Pb7MoS24 (#6) was studied in r2SCAN+rVV10, where its cell volume equals 797.4 Å³, its number of formula units Z equals 1 and its volume per atom equals 24.92 Å³.

Within r2SCAN+rVV10, LaBiTe (P4/nmm) is found to have a cell volume (6 atoms) of 195.2 Å³.

LiSn (#141) was studied in DFT-r2SCAN, where its cell volume equals 169.0 Å³, its number of formula units Z equals 4 and its volume per atom equals 21.13 Å³.

Within DFT-PBE, beta-CoAl is found to have a cell volume of 23.20 Å³ and a number of atoms in the cell of 2.

Within SevenNet-l3i5 (machine-learned potential), SnZn3S4 (#65) is found to have a cell volume (16 atoms) of 296.4 Å³.

Within DFT-r2SCAN, CoCu14Ga (Amm2) is found to have a cell volume of 370.6 Å³, a number of formula units Z of 2 and a volume per atom of 11.58 Å³.

BeS (#164) was studied in rev-vdW-DF2, where its cell volume (Z = 2) equals 62.76 Å³ and its volume per atom equals 15.69 Å³.

Na (#229) was studied in DFT-PBEsol, where its cell volume (2 atoms) equals 72.62 Å³.

Within DFT-r2SCAN, Ga3Al4Si3As6 (#160) is found to have a cell volume (hexagonal axes) of 1073 Å³ and a number of formula units Z of 3.

Within DFT (LDA), ScAuSi (F-43m) is found to have a cell volume (12 atoms) of 224.0 Å³ and a volume per atom of 18.66 Å³.

FeCu3PtPd4 (Fmm2) was studied in DFT-PBEsol, where its cell volume equals 479.9 Å³, its number of formula units Z equals 4 and its volume per atom equals 13.33 Å³.

Within r2SCAN+SOC, Rb2KTlCl4 (#10) is found to have a cell volume of 272.9 Å³, a number of atoms in the cell of 8 and a volume per atom of 34.11 Å³.

BeCdSnPbAs4 (#5) was studied in DFT-PBEsol, where its cell volume (16 atoms) equals 407.6 Å³ and its volume per atom equals 25.47 Å³.

Within DFT (LDA), Cu4In7Sn (#215) is found to have a cell volume of 238.8 Å³, a number of formula units Z of 1 and a volume per atom of 19.90 Å³.

Within r2SCAN+rVV10, K4Pu3TiSe8 (#166) is found to have a cell volume (hexagonal axes, 48 atoms) of 1371 Å³.

MgCdPb2P4 (#82) was studied in DFT-r2SCAN, where its cell volume equals 428.2 Å³ and its number of atoms in the cell equals 16.

Zr3ZnO (#63) was studied in DFT-r2SCAN, where its cell volume equals 338.8 Å³, its number of atoms in the cell equals 20 and its volume per atom equals 16.94 Å³.

Zr3CN2 (#12) was studied in DFT-PBE, where its cell volume equals 298.8 Å³, its number of formula units Z equals 4 and its volume per atom equals 12.45 Å³.

Within optB88-vdW, Cs4OBrI (I4mm) is found to have a cell volume of 603.6 Å³ and a number of formula units Z of 2.

Hf2SnPtS8 (#156) was studied in rVV10, where its cell volume (12 atoms) equals 264.8 Å³ and its volume per atom equals 22.07 Å³.

Within DFT-PBEsol, MnCoNi3 (#8) is found to have a cell volume (10 atoms) of 107.4 Å³.

Pt2CuZn (#225) was studied in MACE-MPA-0 (machine-learned potential), where its cell volume equals 226.0 Å³, its number of formula units Z equals 4 and its volume per atom equals 14.12 Å³.

Ni2CuAuSe8 (C2/m) was studied in PET-OMat-S (machine-learned potential), where its cell volume (Z = 2) equals 503.1 Å³ and its volume per atom equals 20.96 Å³.

Within DFT-r2SCAN, WReGa (#129) is found to have a cell volume (Z = 2) of 89.34 Å³.